{"formula": "Ti₂Zr₂GeSi", "sg": "#99", "case": "+2% biaxial strain in the (001) plane, other dimensions held", "xc": "HISS", "lowest zone-center optical phonon frequency (negative if imaginary) [cm⁻¹]": 128.7}
{"formula": "FrRb2TaO4", "sg": "I-42m", "case": "on the lattice of FrK2TaO4", "xc": "r2SCAN", "lowest zone-center optical phonon frequency (negative if imaginary) [cm⁻¹]": -45.72}
{"formula": "AsTe", "sg": "#139", "xc": "PET-OMat-S (machine-learned potential)", "lowest zone-center optical phonon frequency (negative if imaginary) [cm⁻¹]": 60.71}
{"formula": "Sc₂MgC", "sg": "#166", "xc": "MACE-MPA-0 (machine-learned potential)", "lowest zone-center optical phonon frequency (negative if imaginary) [cm⁻¹]": 94.68}
{"formula": "Na2PbSnCl6", "sg": "R3", "case": "-2% uniaxial strain along [0001]", "xc": "PBEsol", "lowest zone-center optical phonon frequency (negative if imaginary) [cm⁻¹]": 53.31, "average high-frequency dielectric constant": 3.775, "orientationally averaged refractive index in the long-wavelength limit": 1.943, "optical anisotropy Δn (n_e − n_o)": -0.014}
{"formula": "Al₈NiZr₂", "sg": "#123", "xc": "MACE-MPA-0 (machine-learned potential)", "lowest zone-center optical phonon frequency (negative if imaginary) [cm⁻¹]": 111.9}
{"formula": "CuFr₅O₂Po", "sg": "#123", "case": "+1% uniaxial strain along [110]", "xc": "r2SCAN", "lowest zone-center optical phonon frequency (negative if imaginary) [cm⁻¹]": 26.06}
{"formula": "Ba5Mg", "sg": "P4/mmm", "xc": "PBEsol", "lowest zone-center optical phonon frequency (negative if imaginary) [cm⁻¹]": 29.79}